DFT results

Within DFT (PBEsol), GeO2 in Pnma (remark: doubtful: it relaxed to a cell whose proportions differ from the given one's by over 8%) is found to have a unit cell volume of 146.2 Å³ and a number of formula units Z of 4.

LuHTeSe in Pm was studied in r2SCAN+D3(BJ), where its unit cell volume equals 205.6 Å³ and its number of atoms in the cell equals 8.